calcium zirconium borate(011̄2) slab (No. 148)
functional: r2SCAN meta-GGA
surface energy: 0.76 J/m²

CaNiAg (No. 74)
functional: r2SCAN meta-GGA
field gradient Vzz (Ca): -0.18 ×10²¹ V/m²
field gradient's asymmetry (Ca): 0.97
quadrupole coupling size (Ca): 0.178 MHz
highest NQR line (Ca): 0.034 MHz
field gradient Vzz (Ni): -2.46 ×10²¹ V/m²
field gradient's asymmetry (Ni): 0.61